Computed values

[phonons alone in r2SCAN, at 300 K] Sc₃SiSe₂ (P3̄m1), spin-orbit: if heavy: phonon-limited resistivity at 300 K in r2SCAN, with any correction for spin-orbit coupling = 27.99 μΩ cm, mean free path of electrons at 300 K in r2SCAN, with any correction for spin-orbit coupling = 7.2 nm
[r2SCAN with HSE06 band edges] orthorhombic Zr₃N₄, N vacancy (V_N), 4c site (0.01, 0.25, 0.77) (remark: further charges may be stable): transition level above valence band (+3/+2) = 1.18 eV, transition level below conduction band (+3/+2) = 0.81 eV, transition level above valence band (+2/+1) = 1.48 eV, transition level below conduction band (+2/+1) = 0.51 eV
[r²SCAN] Ba₃Pd₂Au₄ (C2/m): elastic constant (C44) = 17.3 GPa, elastic constant (C55) = 22.2 GPa, elastic constant (C66) = 17.4 GPa, elastic constant (C15) = -9.4 GPa, elastic constant (C25) = -18.1 GPa, elastic constant (C35) = -10.0 GPa
[r²SCAN] Ti6AuIn (Pm-3): bulk modulus = 125 GPa
[r²SCAN] FrAm₂F₈ (C2/m): sizes of spin moments (with spin-orbit coupling, Am) = 4.81 μB, net spin moment (with spin-orbit coupling) = 10.64 μB per formula unit
[r2SCAN with hybrid band edges] 4H-SiC with an a-Y₂Zr₂O₇ overlayer (remark: a learned potential made the glass; this method failed a lab check: barrier for electrons): electron barrier = 0.149 eV
[r²SCAN] Hf₂ON₂ (P1): gap slope with pressure = -6.4 meV/GPa, computed gap slope with log volume = 1.43 eV, computed least direct gap slope with log volume = 0.99 eV, hydrostatic bulk modulus = 225 GPa
[r2SCAN+rVV10] PbS(111) [Fm3̄m]/InSe(0001) [P6̄m2]: work of separation = 0.249 J/m², shortest distance across = 3.59 Å, interface dipole = -0.460 eV
[r²SCAN] NbPt6Cu (P4/mmm): formation energy = -0.5 eV per atom
[r2SCAN+U] cubic perovskite RbVF₃: field gradient Vzz (Rb) = 0.00 ×10²¹ V/m², field gradient Vzz (V) = 0.00 ×10²¹ V/m², field gradient Vzz (F) = 7.49 ×10²¹ V/m², field gradient's asymmetry (F) = 0.00
[r²SCAN] Ba₁₁In₆O₃ (I4/mcm) (remark: metallic, and in good metals electrons carry most of the heat): bulk over shear modulus = 1.69, longitudinal sound speed = 3.25 km/s, transverse sound speed = 1.87 km/s, mean sound speed = 2.08 km/s, Debye temperature = 192 K, minimum lattice thermal conductivity = 0.37 W/(m K)
[GGA-PBEsol] Nb₆Mo₅Pt (C2/m), neutral Nb-on-Mo antisite defect (Nb_Mo) (site 3 of 3), pure-element reservoirs, 24-atom supercell: formation energy = 0.1 eV
[BEEF-vdW] TiTe (Pnma): density of states within about 0.4 eV of the Fermi level = 0.802 states/eV per atom
[r2SCAN + spin-orbit coupling] TlIO4 (I41/a), electrons: Seebeck coefficient at 300 K (doping 1e+18 per cm³) = -581 μV/K, Seebeck coefficient at 300 K (doping 1e+19 per cm³) = -384 μV/K, Seebeck coefficient at 300 K (doping 1e+20 per cm³) = -196 μV/K, Seebeck coefficient at 300 K (doping 1e+21 per cm³) = -62 μV/K
[LDA] CdMnS₂ (Cm), +0.5% (100) biaxial strain: largest spin moment on one atom = 4.268 μB
[r²SCAN] SrRhPdGe₂ (P4/nmm): formation energy = -0.8 eV per atom